cubic GaCuNiTi (F-43m, no. 216) was studied in r²SCAN, where its unscreened plasma energy of free electrons equals 3.23 eV, its lowest plasmon equals 15.50 eV, its interband onset equals 0.41 eV, its sunlight absorbed by an opaque piece equals 49 %, its daylight through a 10 nm film equals 29 % and its mean interband ε2 from 800 to 2500 nm equals 32.
the hexagonal Pt3Ni (10-10) surface (P6_3/mmc, no. 194) (top layer 2 Pt, then NiPt) was studied in r²SCAN, where its outer atoms move out from slab middle (Pt) equals -0.25 Å.
orthorhombic AlScBa3O6 (Cmcm, no. 63) was studied in HSE06, where its volume equals 15.6 Å³ per atom.
TaRh2 (C2/m) was studied in r²SCAN, where its field gradient Vzz (Ta) equals 5.87 ×10²¹ V/m², its field gradient's asymmetry (Ta) equals 0.14, its quadrupole coupling size (Ta) equals 450 MHz and its highest NQR line (Ta) equals 96.2 MHz.
Within r²SCAN+rVV10, CoN2F2 (P-3m1) is found to have a vibrational free energy (50 K) of 66 meV/atom, a vibrational free energy (100 K) of 63 meV/atom, a vibrational free energy (200 K) of 47 meV/atom, a vibrational free energy (298 K) of 22 meV/atom, a vibrational free energy (600 K) of -94 meV/atom and a vibrational free energy (1000 K) of -302 meV/atom.
Ag2TaF8 (C2/m) was studied in r²SCAN+rVV10, where its spin polarisation of current equals -100 %.
monoclinic BaGeP (P2_1/m, no. 11) was studied in r²SCAN+rVV10, where its volume equals 29.6 Å³ per atom.
Within r²SCAN, monoclinic Rb2NaAl2P3O12 (P2_1/c, no. 14) is found to have an energy above hull of 0.0 meV/atom, a cohesive energy of 5.42 eV/atom and a density of 3.14 g/cm³.
As measured, Co on MoS2 has a Schottky barrier for electrons of 38 meV (monolayer, flatband barrier, direct contact without hBN). Within r²SCAN+rVV10 with HSE06 band edges, fcc Co(111) on top of hexagonal MoS2(0001) (remark: this method failed a lab check: a barrier's change between two metals on one substrate) is found to have an electron barrier of 0.671 eV and a hole barrier of 0.775 eV.
Within rev-vdW-DF2, COSe (R3m) is found to have a volume of 23.0 Å³ per atom.
Within r²SCAN, monoclinic Ge2SnTe2S2 (Cm, no. 8) is found to have a transverse speed of sound in a polycrystal of 1.413 km/s and an elastic Debye temperature of 158.3 K.
HgCd4Te5 (R3m) was studied in strained cells' levels (r²SCAN, without spin-orbit coupling), where its electrons' deformation potential equals 5.2 eV.
trigonal Rb2CsI3 (P-3m1, no. 164) was studied in r²SCAN, where its lowest optical phonon at the zone centre (negative if imaginary) equals 36.53 cm⁻¹.
Within r²SCAN, trigonal CdBa3Te2O9 (P-3m1, no. 164) is found to have a permittivity at 633 nm (ε1) of 2.2 and a permittivity at 633 nm (ε2) of 1.4.
tetragonal InNi2CoB (P4/mmm, no. 123) was studied in r²SCAN, where its absorption of a small sphere in water (400 to 700 nm) equals 21 μm²/μm³ and its absorption of a small sphere in water (700 to 1350 nm) equals 6.3 μm²/μm³.
monoclinic C13H13ClN2O3 (P2_1, no. 4) was studied in r²SCAN+rVV10, where its electron density of states mass equals 6.6 m_e, its effective density of conduction states at 300 K equals 4.3e+20 per cm³, its distance to the next conduction band equals 0.00 eV, its hole mass equals 5.7 m_e, its hole density of states mass equals 4.8 m_e and its effective density of valence states at 300 K equals 2.6e+20 per cm³.
Within r²SCAN+rVV10, monoclinic BiPb2KCl8 (P2/m, no. 10) is found to have an electrons per atom (filled shells, K 3p) of 6.0, a band centre from the valence band top (filled shells, K 3p) of -11.71 eV, an electrons per atom (filled shells, Pb 6s) of 2.0, a band centre from the valence band top (filled shells, Pb 6s) of -6.12 eV, an electrons per atom (filled shells, Pb 6p) of 1.2 and an electrons per atom (filled shells, Bi 6s) of 2.0.
Within r²SCAN, the monoclinic gallium metaphosphate (100) surface (P2_1/c, no. 14) (top layer 2 O, then Ga, from the bulk band edges) is found to have a surface ionization energy of 8.51 eV.
Within r²SCAN, monoclinic NaClO4·H2O (C2/c, no. 15) is found to have a field gradient Vzz (Cl) of 0.67 ×10²¹ V/m², a field gradient's asymmetry (Cl) of 0.25, a quadrupole coupling size (Cl) of 1.31 MHz and a highest NQR line (Cl) of 0.664 MHz.
Within a fit to the RPA's screening (on r²SCAN's bands), rhombohedral MoSi2N4 (R3m, no. 160) is found to have an inverse range of the screening of 1.43 Å⁻¹.
Within r²SCAN+rVV10 and r²SCAN, orthorhombic Ag2GeTe3 (Cmc2_1, no. 36) is found to have a mean longitudinal polar phonon of 18 meV.
Within r²SCAN+rVV10, orthorhombic TiO7I2 (Cmc2_1, no. 36) is found to have an energy above hull of 8 meV/atom, a cohesive energy of 3.99 eV/atom, a density of 4.66 g/cm³ and a formation energy with spin-orbit coupling of -1.205 eV/atom.
Within r²SCAN, monoclinic AgRb3Cs4F8 (C2/m, no. 12) is found to have an energy above hull of 48 meV/atom, a cohesive energy of 3.54 eV/atom and a density of 4.62 g/cm³.
orthorhombic HfTi3C4 (Cmmm, no. 65) (biaxial ε∥ = -2%, (001) plane) was studied in r²SCAN, where its longest distance from C to its first shell of neighbours equals 2.236 Å and its strain normal to the (001) plane equals 1.075 %.
Within r²SCAN, trigonal Os2NaK3O8 (P-3m1, no. 164) is found to have an energy above hull of 62 meV/atom, a cohesive energy of 4.54 eV/atom, a density of 4.59 g/cm³ and a formation energy with spin-orbit coupling of -1.501 eV/atom.
ZnSiAs2(110) covered by Ti5Si4(001) was studied in r²SCAN+rVV10, where its shortest distance across equals 2.28 Å and its interface dipole equals -1.13 eV.
Within r²SCAN+D3(BJ)-ATM, a neutral In-on-Sc antisite (site 2 of 2) in Sc3In3Ga2N8 (C2/m) (48-atom cell) is found to have a theoretical widest gap near the Fermi level of 1.862 eV and a theoretical gap between filled and empty levels of 1.862 eV.
monoclinic Ni5O8 (C2/m, no. 12) was studied in PBEsol (remark: not the ground state; doubtful), where its volume equals 9.2 Å³ per atom.
Within r²SCAN, tetragonal ZnThSbN (P4/nmm, no. 129) is found to have a volume of 21.2 Å³ per atom.
tetragonal pentavanadium trisilicide was studied in r²SCAN, where its resistivity times mean free path along worst axis equals 26.8 ×10⁻¹⁶ Ω m².
tetragonal Ga7AuSr2 (P4mm, no. 99) was studied in r²SCAN, where its resistivity times mean free path along worst axis equals 32.6 ×10⁻¹⁶ Ω m².
Within HSE06, a neutral missing Co atom in tetragonal ZnCo2V2 (P4/mbm, no. 127) (periodic cell with 30 atoms) is found to have a density of states within about 0.4 eV of the Fermi level of 0.427 states/eV per atom.